Simulation summary

mBEEF predicts that Ba2ZrPdO6 (Fm-3m) has a cell volume per atom of 14 Å³/atom.
r²SCAN+rVV10 with HSE06 band edges gives a film of NiSi(001) (Pnma) on In₄Se₃(010) (Pnnm) (remark: this method failed a lab check: a barrier's change between two metals on one substrate) an electron Schottky barrier of 0.0880 eV and a hole Schottky barrier of 0.535 eV.